Ag(BF$_4$)F$_2$ (P$\bar{1}$) by r²SCAN+rVV10 → unit cell volume (16 atoms) 195.8 Å³, volume per atom 12.24 Å³
Ti$_3$Pt$_5$ (P4/mmm) by r2SCAN → cell volume V 125.0 Å³, number of atoms in the cell 8
TaWS$_4$ (P$\bar{6}$m2) by rVV10 → unit cell volume 115.9 Å³, number of formula units Z 1
Mg$_5$ZnSe$_2$Te$_4$ (P3m1) by r²SCAN+SOC → unit cell volume (Z = 1) 363.7 Å³
Ni$_3$Ag$_2$In (C2) by optPBE-vdW → unit cell volume 179.1 Å³, number of atoms in the cell 12, volume per atom 14.93 Å³
TaCo$_2$Ni (I$\bar{4}$m2) by r2SCAN → cell volume V (8 atoms) 97.07 Å³
ordered Zn$_{0.25}$Cd$_{0.75}$S$_{0.25}$Se$_{0.25}$Te$_{0.5}$ (Cm) by Stillinger-Weber (force field) → unit cell volume (16 atoms) 456.7 Å³
CsK$_2$MnBr$_5$ (I4/mcm) by r²SCAN+U+rVV10 → unit cell volume 1206 Å³, number of atoms in the cell 36
SnGeSi4As8 (Pm) by PET-MAD-S 1.6 (machine-learned potential) → unit cell volume 352.8 Å³, number of formula units Z 1
Tb$_2$B$_2$C$_3$ (Cmmm) by r2SCAN → cell volume V (14 atoms) 165.8 Å³, volume per atom 11.84 Å³
SrTaIr (P4/nmm) by PBEsol → cell volume 149.5 Å³, number of atoms in the cell 6
HfSn$_2$Se$_6$ (C2/m) by vdW-DF-cx → unit cell volume 458.8 Å³, number of atoms in the cell 18